Sc2Rh5ZnB2 in P4/mbm / Meep, on r2SCAN+rVV10 / extinction ratio of the wire grid at 248 nm 31.7 dB / wire grid polarizer transmission (248 nm) 46 %
KBa2PbTi2Nb2O12 in P-4m2 / Meep, on r2SCAN / extinction ratio of the wire grid at 248 nm 41.4 dB / wire grid polarizer transmission (248 nm) 42 %